Lu8Te in P-62m
functional: SevenNet-0 (machine-learned potential)
volume of the conventional unit cell (Z = 1): 259.6 Å³

TaMnSi2 in Pnma
functional: r2SCAN meta-GGA
unit-cell volume (48 atoms): 633.6 Å³

In4Se3 in Pnnm
functional: r2SCAN+rVV10
conventional cell volume (28 atoms): 775.6 Å³

KNaBaSrIr6Ge6 in P4mm
functional: r2SCAN meta-GGA
unit-cell volume: 336.8 Å³
number of atoms in the cell: 16
volume per atom: 21.05 Å³